Computed values

Crystal & Space group & System & Functional & Remark & Result \\
\hline
Sb$_{2}$TeSe$_{2}$ & R$\bar{3}$m & vacant Se site, at the allowed chemical potentials that minimize its formation energy & r2SCAN+rVV10 with HSE06 band edges & further charges may be stable & ΔE$_{f}$(q = +2) with the Fermi energy at the VBM 0.12 eV; ΔE$_{f}$(q = 0) with the Fermi energy at the VBM 0.97 eV \\
In$_{2}$SnO$_{5}$ (indium tin oxide) & Cmcm & vacant Sn site, at the allowed chemical potentials that minimize its formation energy & r2SCAN with HSE06 band edges & - & ΔE$_{f}$(q = +3) with the Fermi energy at the VBM 3.92 eV; ΔE$_{f}$(q = +1) with the Fermi energy at the VBM 5.00 eV; ΔE$_{f}$(q = 0) with the Fermi energy at the VBM 6.10 eV; ΔE$_{f}$(q = -1) with the Fermi energy at the VBM 7.60 eV; ΔE$_{f}$(q = -2) with the Fermi energy at the VBM 10.56 eV \\